{"formula": "SrNb4O6", "sg": "P4/mmm, No. 123", "xc": "r2SCAN meta-GGA", "second-order elastic constant C11 [GPa]": 460, "second-order elastic constant C12 [GPa]": 95.8, "second-order elastic constant C13 [GPa]": 96.1, "second-order elastic constant C33 [GPa]": 375, "second-order elastic constant C44 [GPa]": 88.2, "second-order elastic constant C66 [GPa]": 109}
{"formula": "Sc4SbS2", "sg": "Cmcm, No. 63", "xc": "r2SCAN meta-GGA", "second-order elastic constant C44 [GPa]": 42.6, "second-order elastic constant C55 [GPa]": 51.8, "second-order elastic constant C66 [GPa]": 75.3}